Computed values

Compound  Symmetry  Theory  Wavenumber of the lowest-lying optical phonon at the Brillouin zone centre (negative if imaginary) [cm^-1]
orthorhombic ZnAgAsO<sub>4</sub>  #63  DFT-HSE06  -62.61
RuFe3Ga4  P4/mmm  DFT-PBEsol  92.08